| Crystal | Symmetry | Theory | Result |
|---|---|---|---|
| MgPt2O4 | I41/a | r2SCAN | unit cell volume 320.6 Å³; number of formula units Z 4; volume per atom 11.45 Å³ |
| tetragonal lanthanum vanadate | I41/amd | PET-OMAD-S (machine-learned potential) | unit cell volume 371.2 Å³; number of formula units Z 4 |
| W3Ti | Pmm2 | r2SCAN | unit cell volume 129.1 Å³; number of formula units Z 2 |
| Mg2Ge2S3Se | R-3m | r2SCAN | unit cell volume (hexagonal axes) 465.7 Å³; number of formula units Z 3 |
| sulvanite-type copper vanadium selenide | - | r2SCAN | unit cell volume 173.9 Å³; number of formula units Z 1 |
| Pb2ZrTiS6 | Amm2 | PET-OMat-S (machine-learned potential) | unit cell volume 503.9 Å³; number of formula units Z 2; volume per atom 25.19 Å³ |
| Si4C3Ge | Cm | PBEsol | unit cell volume (Z = 2) 201.1 Å³ |
| cuprite (cuprous oxide) | - | rSCAN | unit cell volume (6 atoms) 77.52 Å³ |